Simulation summary

| crystal | space group | system | theory | remark | result |
|---|---|---|---|---|---|
| rock-salt tantalum carbide | Fm-3m | -0.5% biaxial strain in the (001) plane | DFT-r2SCAN | - | ρ_0λ within the basal plane 6.903 10⁻¹⁶ Ω m²; bulk resistivity × MFP, c direction 6.999 10⁻¹⁶ Ω m²; energy relative to the unstrained structure 1.550 meV atom⁻¹; average in-plane normal stress (+ tensile, − compressive) -4.540 GPa |
| Y2Rh3PdPb2 | P-4m2 | - | DFT-r2SCAN | - | mean atomic volume 19 A^3/atom |
| TlPbCl2Br | Pmma | - | GLLB-SC | doubtful | harmonic mean of the directional hole effective masses 0.443 m_0 |
| Zr6TcSb2 | P-62m | - | DFT-r2SCAN | - | mean atomic volume 22 A^3/atom |
| LiFe2NbO6 | R-3 | - | r2SCAN+U | - | mean atomic volume 11 A^3/atom |
| ScHfAsTe | R3m | - | DFT-r2SCAN | - | mean atomic volume 22 A^3/atom |
| Ta3Re | Fm-3m | - | DFT-r2SCAN | - | D_calc 17.91 g/cm³; E_compound − E_competing phases 56 meV atom⁻¹; E_coh per atom 8.10 eV per atom; Fermi-level density of states 0.74 per eV per atom |
| NaTl-type lithium aluminide | - | -3% uniaxial strain along [111] | DFT-PBEsol | - | bulk resistivity × MFP, c direction 53.74 10⁻¹⁶ Ω m²; energy relative to the unstrained structure 5.355 meV atom⁻¹; σ (uniaxial, tension positive) -4.052 GPa |